Simulation summary

Within r²SCAN, Al4Hf2C5(0001) (space group R-3m) (top layer Al, then C) is found to have a Δz of surface Al (positive away from the slab center) of -0.09 Å. SnCuCa (space group P-6m2) was studied in r²SCAN, where its σ_abs/V for a small spherical nanoparticle in water at λ = 400–700 nm equals 21 μm²/μm³ and its σ_abs/V for a small spherical nanoparticle in water at λ = 700–1350 nm equals 5.2 μm²/μm³.